[PBE0] AlSi3C3N [P3m1, No. 156]: magnetic moment per formula unit = 0.00 μB
[DFT-r2SCAN] BeGe2Si3As2 [P-4m2, No. 115]: magnetic moment per formula unit = 0.00 μB
[DFT-r2SCAN] LiV4O6 [Ia-3] (remark: the magnetic order is undecided): magnetic moment per formula unit = 0.00 μB
[DFT-r2SCAN] Gd2IrO5 [P-1] (remark: the magnetic order is undecided): magnetic moment per formula unit = 0.00 μB
[DFT-r2SCAN] LiMnSe2 [P-3m1, No. 164] (remark: the magnetic order is undecided): magnetic moment per formula unit = 4.0 μB
[DFT (LDA)] CrTi3HfN5 [I4mm, No. 107] (remark: another spin order may be lower): magnetic moment per formula unit = 2.37 μB
[r2SCAN+U] BaFeF4 [Cmc21, No. 36]: magnetic moment per formula unit = 0.00 μB
[DFT-r2SCAN] Cs2LiAlF6 [R-3m, No. 166]: magnetic moment per formula unit = 0.00 μB
[DFT-r2SCAN] KNiIO6 [P312]: magnetic moment per formula unit = 0.00 μB
[HSEsol] K4S5 [Cm, No. 8]: magnetic moment per formula unit = 0.00 μB
[DFT-PBE] layered perovskite LiLaTiO4: magnetic moment per formula unit = 0.00 μB
[DFT-HSE06] NaBa2AlO4 [Pnma]: magnetic moment per formula unit = 0.00 μB
[r2SCAN+rVV10] Pb3O2Se [Cmcm, No. 63]: magnetic moment per formula unit = 0.00 μB
[r2SCAN+rVV10] TiMoHfO9 [P4mm, No. 99] (remark: another spin order may be lower): magnetic moment per formula unit = 4.00 μB
[DFT-PBE] HfNbTi2O8 [Pmmm, No. 47]: magnetic moment per formula unit = 0.33 μB
[DFT-r2SCAN] Cs3NaW2O8 [P-3m1]: magnetic moment per formula unit = 0.00 μB
[optB88-vdW] CoAgCu [P3m1, No. 156]: magnetic moment per formula unit = 0.00 μB
[DFT-r2SCAN] Ni2CoSi [P21/m, No. 11]: magnetic moment per formula unit = 1.73 μB
[DFT-r2SCAN] Rh2Si3Bi [P-3m1]: magnetic moment per formula unit = 0.00 μB
[HSEsol] Na2MgMn3O8 [R-3m] (remark: another spin order may be lower): magnetic moment per formula unit = 9.00 μB
[DFT-r2SCAN] LuCoSi [Pnma, No. 62]: magnetic moment per formula unit = 0.00 μB
[DFT-HSE06] Sb2O2Se [Pnnm]: magnetic moment per formula unit = 0.00 μB
[PBEsol+SOC] FeNiAu2 [P4mm, No. 99]: magnetic moment per formula unit = 3.35 μB
[WC] RhCo [P-6m2, No. 187]: magnetic moment per formula unit = 2.40 μB